First-principles data

According to DFT-r2SCAN, BaNO11P3 in P21/c has a zz component of the Ba electric-field-gradient tensor in its principal axis system of -6.32 ×10²¹ V/m², a Ba quadrupolar asymmetry parameter ηQ of 0.53, a magnitude of the Ba quadrupole coupling constant of 36.1 MHz, a highest pure quadrupole resonance frequency of barium of 18.9 MHz, a zz component of the N electric-field-gradient tensor in its principal axis system of 1.29 ×10²¹ V/m² and a N quadrupolar asymmetry parameter ηQ of 0.34.
At the DFT-r2SCAN level, Pb4AlSb3O13 in R3m shows an occupation n_5s per Sb atom of 0.7, an occupied Sb 5s band center relative to the valence band maximum of -8.64 eV, an occupation n_5p per Sb atom of 1.1, an occupied Sb 5p band center relative to the valence band maximum of -5.23 eV, an occupation n_2p per O atom of 5.0 and an occupied O 2p band center relative to the valence band maximum of -2.82 eV.
At the DFT-HSE06 level, the Mg 2p3/2 core level of MgTe in F-43m shows a core-level binding energy referenced to the VBM of 49.31 eV.
At the DFT-r2SCAN level, HfTi2 intermetallic in P6/mmm (remark: The state that began with all its spins parallel has lost its moments, and lies 15 meV per spin above this order in r2SCAN, which is far less than parallel spins do in the model. So its spins don't follow the model, and none of these values can be relied on) shows a critical temperature for antiferromagnetic order of 452 K, a mean-field critical temperature of 551 K, an energy width of the spin-wave spectrum of 540 meV and a minimum magnon velocity v_min of 110 km/s.
According to DFT-PBEsol, LaLu7O28Si8 in P1 has a G_Hill of 69.65 GPa, a Young's modulus E in the Hill approximation of 182.3 GPa, a maximum phonon frequency at Γ (simulation cell) of 1039 cm-1, a ΔH_mix relative to Lu2Si2O7 (P43212) and La2Si2O7 (P43212) of 9.892 meV/atom, a Poisson's ratio (Hill) of 0.309 and a polycrystalline longitudinal sound velocity of 6.243 km/s.
According to DFT-r2SCAN, C12H12N4O2S in P-1 has an Eg (r2SCAN, no SOC) of 2.28 eV.
At the r2SCAN+rVV10 with HSE06 band edges level, orthorhombic RuAs2 (101) with a cubic CdSe (100) overlayer shows a barrier height for holes going from CdSe to RuAs2 of -0.69 eV and a barrier height for electrons going from RuAs2 to CdSe of -0.29 eV.
As measured, undoped O2Si (quartz, P3121) has a band gap of 9.0 eV (approximate). At the DFT-HSE06 level, an Ir_Si center (site 1 of 2) in O2Si in Ibam (x_Ir = 8.33%) shows a calculated widest gap in the density of states around EF of 2.514 eV, a calculated gap between the highest occupied and lowest unoccupied levels of 2.514 eV, a net magnetic moment of the simulation cell (spin only) of 1 μ_B and a max. atomic spin moment ms of 0.479 μ_B.